Simulation summary

formula	space group	case	method	remark	result	measured
orthorhombic Fe-Ir-Pt compound Fe2IrPt	Cmmm	-	r²SCAN	-	shortest Fe–Ir distance 2.64 Å; shortest Fe–Pt distance 2.64 Å	-
tetragonal Ti-Cr-Mo-Fe compound Ti4CrMoFe2	P4/mmm	-	r²SCAN	doubtful: the cells may be in different spin or electronic states, so their differences needn't come from the stated change	cell volume per atom 14 Å3/atom	-
rhombohedral cobalt oxide (CoO)	R-3m	-	r2SCAN+U	-	maximum spin moment within an atomic sphere 2.59 Bohr magnetons	CoO (rock salt, Fm-3m): ordered moment 3.8 μB (for Co)
cubic radium mercury fluoride (RaHg4F12)	Im-3m	-	r²SCAN	-	N(EF) 0.28 per eV per atom	-
hexagonal Al7C3N3	P63mc	evaluated at temperature T = 600 K	r²SCAN	-	median mean free path of heat carriers 19 nm; median phonon group velocity (heat-carrying modes) 5.1 km s⁻¹; thermal-conductivity-weighted median phonon lifetime 3.8 ps	-
melt-quenched amorphous arsenic-tellurium-selenium (30 at.% As, 31 at.% Te and 39 at.% Se)	-	-	r2SCAN with HSE06's shift	a learned potential made the glass	RI at 1550 nm 3.544	-
monoclinic cesium potassium protactinium selenide (Cs2KPaSe4)	P2/m	-	r2SCAN+rVV10	-	C11 39.9 GPa; C12 13.5 GPa; C13 16.6 GPa; C22 56.4 GPa; C23 19.8 GPa; C33 55.4 GPa	-
rhombohedral F6FeHg3O2	R-3m	-	r2SCAN+U+rVV10	-	bulk elastic modulus 82 GPa	-
orthorhombic Sr-Ag-Au compound Sr3AgAu2	Cmmm	-	r²SCAN	-	average Bader volume per Sr atom 20.1 Å3; average Bader volume per Ag atom 34.6 Å3; average Bader volume per Au atom 37.0 Å3	-
orthorhombic Ca-Mg-Zn compound CaMg2Zn6	Immm	-	r²SCAN	-	Vzz at the Ca nucleus 1.18 ×10²¹ V/m²; quadrupole asymmetry parameter for calcium 0.43; magnitude of CQ(Ca) 1.17 MHz; highest-frequency Ca NQR line 0.246 MHz; Vzz at the Mg nucleus 0.60 ×10²¹ V/m²; quadrupole asymmetry parameter for magnesium 0.76	-
Gd4Al4O11	Pm	-	r²SCAN	-	bulk modulus divided by modulus of rigidity 1.62; vl 6.72 km s⁻¹; vt 3.91 km s⁻¹; vm 4.34 km s⁻¹; θ_Debye 584 K; κL,min 1.7 W m-1 K-1	-
AgInS2	Pna21	interstitial S	r2SCAN with HSE06 band edges	-	ZPL position for electron capture by a center of charge +1 1.15 eV; Franck–Condon shift for electron capture at charge +1 0.38 eV; vertical emission energy for radiative electron capture by the +1 state 0.78 eV; luminescence band width at 300 K for capture of an electron by the defect with charge +1 0.34 eV	-
monoclinic Hf2S6Te	C2/m	Pm_{Te} center, growth conditions giving the lowest defect formation energy	r2SCAN+rVV10 with HSE06 band edges	further charges may be stable	E_form (EF at midgap) 0.53 eV	-
crystalline NbAlC2/ZrO2	-	-	r²SCAN	a learned potential made the glass	electrode work function (WF) after interface cleavage 4.345 eV; unrelaxed Wad 2.854 J/m²	-
FeSi-type RuSi	P213	(111) surface, ending in half a plane of Ru over 3 Si	r²SCAN	-	work function 4.8 eV	-
monoclinic C11H7Cl2NS	P21	-	r2SCAN+rVV10	-	electron band mass 4.50 m_e	-
monoclinic BrCl2RbSn	P21/m	-	r2SCAN+rVV10	-	formation enthalpy -1.6 eV atom⁻¹	-
monoclinic Bi3SbSe6	P21/m	-	r2SCAN+rVV10	-	Bi 6s orbital occupancy per atom 2.0; occupied Bi 6s band centre relative to the VBM -10.24 eV; Bi 6p orbital occupancy per atom 2.3; Sb 5s orbital occupancy per atom 1.9; occupied Sb 5s band centre relative to the VBM -8.44 eV; Sb 5p orbital occupancy per atom 2.5	-
FrV(SO4)2	P-3	-	HSE06	-	calculated direct band gap 3.45 eV; calculated Eg^SOC 3.22 eV	-
tetragonal Ta-Pd-Pt compound TaPd2Pt5	I4/mmm	-	r²SCAN	-	bulk elastic modulus 241 GPa	-
tetragonal Ti-Ni-Al compound Ti2NiAl	P4/mmm	-	r²SCAN	-	average Ti Bader charge 1.04 e; average Ni Bader charge -1.30 e; average Al Bader charge -0.79 e	-
Ca5Ga6	Cmmm	-	r²SCAN	-	average Bader volume per Ca atom 16.0 Å3; average Bader volume per Ga atom 33.1 Å3	-
cubic zinc nickel chromium sulfide (ZnNiCr4S8)	F-43m	-	r²SCAN	-	spin splitting between the valence band edges 0.26 eV; opposite-spin CBM relative to the overall CBM 0.38 eV	-
Y2WO6	P212121	-	r²SCAN	-	one-dimensional rms displacement of Y atoms at 298 K 0.070 Å; one-dimensional rms displacement of W atoms at 298 K 0.061 Å; one-dimensional rms displacement of O atoms at 298 K 0.083 Å	-